Simulation summary

r²SCAN run on Ti4Ru5Sn [P4/mmm, tetragonal] finished: distance to the convex hull = 56 meV per atom, E_coh = 6.05 eV/atom, DOS at the Fermi level = 0.15 per eV per atom, γ_bare = 3.5 mJ/(mol K²), density ρ = 9.15 g/cm3, formation energy E_f calculated with spin–orbit coupling (SOC) = -0.704 eV/atom
PBEsol+DMFT run on Y2FeGa6 [Fm-3m, cubic] finished: Sommerfeld coefficient = 29.691 mJ/(mol K²)
r2SCAN+rVV10 run on Ba6SbI3Br2 [C2/m] finished: distance to the convex hull = 36 meV per atom, E_coh = 3.67 eV/atom, DOS at the Fermi level = 0.53 per eV per atom, γ_bare = 15.0 mJ/(mol K²), density ρ = 5.14 g/cm3, formation energy E_f calculated with spin–orbit coupling (SOC) = -1.703 eV/atom
r2SCAN+rVV10 run on La4AuSe2S [P2/m, monoclinic] finished: distance to the convex hull = 46 meV per atom, E_coh = 5.58 eV/atom, DOS at the Fermi level = 0.79 per eV per atom, γ_bare = 14.96 mJ/(mol K²), density ρ = 7.00 g/cm3, formation energy E_f calculated with spin–orbit coupling (SOC) = -1.937 eV/atom
r²SCAN run on TiIr4Zn2Sn [P4/mmm, tetragonal] finished: distance to the convex hull = 60 meV per atom, E_coh = 5.41 eV/atom, DOS at the Fermi level = 0.24 per eV per atom, γ_bare = 4.48 mJ/(mol K²), density ρ = 15.09 g/cm3, formation energy E_f calculated with spin–orbit coupling (SOC) = -0.458 eV/atom
PBEsol+DMFT run on CoRuAg [I4mm] finished: Sommerfeld coefficient = 17.469 mJ/(mol K²)
r²SCAN run on Mg2Ir [I4/mcm] finished: distance to the convex hull = 32 meV per atom, E_coh = 3.85 eV/atom, DOS at the Fermi level = 0.43 per eV per atom, γ_bare = 3.00 mJ/(mol K²), density ρ = 7.15 g/cm3, formation energy E_f calculated with spin–orbit coupling (SOC) = -0.327 eV/atom
PBEsol+DMFT run on Rh3CoGa4 (110) [P4/mmm, tetragonal], d_slab = 6.3 Å finished: Sommerfeld coefficient = 18.688 mJ/(mol K²)
r²SCAN run on Sc3CoC4 [Immm, orthorhombic] finished: vibrational entropy at 50 K = 2.4 J/(mol K), vibrational entropy at 100 K = 18.4 J/(mol K), vibrational entropy at 200 K = 70.4 J/(mol K), vibrational entropy at 298 K = 120.8 J/(mol K), vibrational entropy at 600 K = 236.0 J/(mol K), vibrational entropy at 1000 K = 331.2 J/(mol K)
r²SCAN run on Ca2Mg3Ag [P63/mmc, hexagonal] finished: distance to the convex hull = 20 meV per atom, E_coh = 2.21 eV/atom, DOS at the Fermi level = 0.66 per eV per atom, γ_bare = 9.30 mJ/(mol K²), density ρ = 2.78 g/cm3
r2SCAN, harmonic, at constant volume run on YNiSi2 [Cmcm, orthorhombic] finished: harmonic vibrational heat capacity at 298 K calculated with r2SCAN = 88.4 J/(mol K)
r2SCAN+rVV10 run on Y5Sb4Te [I4/mmm, tetragonal] finished: distance to the convex hull = 12 meV per atom, E_coh = 5.01 eV/atom, DOS at the Fermi level = 0.20 per eV per atom, γ_bare = 4.8 mJ/(mol K²), density ρ = 5.98 g/cm3, formation energy E_f calculated with spin–orbit coupling (SOC) = -1.465 eV/atom
r2SCAN+rVV10 run on LaYBiI2 [P3m1, trigonal] finished: distance to the convex hull = 8 meV per atom, E_coh = 4.25 eV/atom, DOS at the Fermi level = 0.35 per eV per atom, γ_bare = 4.10 mJ/(mol K²), density ρ = 6.10 g/cm3, formation energy E_f calculated with spin–orbit coupling (SOC) = -1.421 eV/atom
PBEsol+DMFT run on ZrNbRu2 [Fm-3m], (110) surface, 6.7 Å film finished: Sommerfeld coefficient = 7.316 mJ/(mol K²)
r2SCAN+U run on Ba4YMn3O12 [R-3m] finished: distance to the convex hull = 12 meV per atom, DOS at the Fermi level = 0.55 per eV per atom, γ_bare = 25.8 mJ/(mol K²), density ρ = 5.95 g/cm3
PBEsol+DMFT run on NiGe [P213] finished: Sommerfeld coefficient = 1.104 mJ/(mol K²)
r²SCAN run on Ti5Si2Te [I4/mcm, tetragonal] finished: distance to the convex hull = 0.0 meV per atom, E_coh = 5.15 eV/atom, DOS at the Fermi level = 0.68 per eV per atom, γ_bare = 12.80 mJ/(mol K²), density ρ = 5.39 g/cm3, formation energy E_f calculated with spin–orbit coupling (SOC) = -0.767 eV/atom
r²SCAN run on YNi2Ga2B [P4/mmm] finished: distance to the convex hull = 81 meV per atom, E_coh = 4.74 eV/atom, DOS at the Fermi level = 0.47 per eV per atom, γ_bare = 6.60 mJ/(mol K²), density ρ = 7.00 g/cm3
PBEsol+DMFT run on NiBr3 [R-3c, rhombohedral] finished: Sommerfeld coefficient = 9.776 mJ/(mol K²)
r²SCAN run on Ir2InGa2 [I4/mmm, tetragonal] finished: distance to the convex hull = 94 meV per atom, E_coh = 4.81 eV/atom, DOS at the Fermi level = 0.21 per eV per atom, γ_bare = 2.45 mJ/(mol K²), density ρ = 12.78 g/cm3, formation energy E_f calculated with spin–orbit coupling (SOC) = -0.324 eV/atom
r²SCAN run on La3SbO3 [C2/m] finished: vibrational entropy at 50 K = 25.9 J/(mol K), vibrational entropy at 100 K = 77.7 J/(mol K), vibrational entropy at 200 K = 161.7 J/(mol K), vibrational entropy at 298 K = 221.9 J/(mol K), vibrational entropy at 600 K = 337.4 J/(mol K), vibrational entropy at 1000 K = 424.9 J/(mol K)
r2SCAN, harmonic run on Ba5MgSc2Mo2O15 [R-3m, rhombohedral] finished: ratio of upper to lower edge energy of the lowest-energy phonon gap with the r2SCAN meta-GGA (taken as 1 if gapless) = 1.06, ZPVE (r²SCAN) = 57.9 meV per atom, S_vib(298 K, r2SCAN) = 565 J/(mol K)
r2SCAN, harmonic, at constant volume run on V3SiC2 [P63/mmc] finished: harmonic vibrational heat capacity at 298 K calculated with r2SCAN = 111.6 J/(mol K)
r²SCAN run on YNiGaAl3 [Cmcm, orthorhombic] finished: distance to the convex hull = 23 meV per atom, E_coh = 4.34 eV/atom, DOS at the Fermi level = 0.33 per eV per atom, γ_bare = 4.74 mJ/(mol K²), density ρ = 4.87 g/cm3